Crystal & Space group & Method & Number of electrons in occupied 4p states per Ga atom & E$_F$-referenced center of mass of the occupied Ga 4p partial DOS [eV] \\
\hline
In$_7$Ga$_5$ & Pmm2, orthorhombic & DFT (r2SCAN) & 1.8 & -3.86 \\